{"formula": "Rb4Ce3BiS8", "sg": "R-3m", "xc": "r2SCAN+rVV10", "mean Bader basin volume V_Bader of Rb [Å^3]": 28.0, "mean Bader basin volume V_Bader of Ce [Å^3]": 20.7, "mean Bader basin volume V_Bader of Bi [Å^3]": 22.7, "mean Bader basin volume V_Bader of S [Å^3]": 34.0}
{"formula": "Ba8IrPt2Ag", "sg": "P2/m", "xc": "r2SCAN meta-GGA", "mean Bader basin volume V_Bader of Ba [Å^3]": 42.0, "mean Bader basin volume V_Bader of Ir [Å^3]": 49.0, "mean Bader basin volume V_Bader of Pt [Å^3]": 48.8, "mean Bader basin volume V_Bader of Ag [Å^3]": 53.6}
{"formula": "ordered VTe0.5Se1.5", "sg": "#6", "xc": "r2SCAN+rVV10", "mean Bader basin volume V_Bader of V [Å^3]": 10.1, "mean Bader basin volume V_Bader of Te [Å^3]": 31.3, "mean Bader basin volume V_Bader of Se [Å^3]": 26.5}
{"formula": "LiCe2TiO6", "sg": "#14", "xc": "r2SCAN+U", "mean Bader basin volume V_Bader of Li [Å^3]": 3.0, "mean Bader basin volume V_Bader of Ce [Å^3]": 15.9, "mean Bader basin volume V_Bader of Ti [Å^3]": 6.6, "mean Bader basin volume V_Bader of O [Å^3]": 12.8}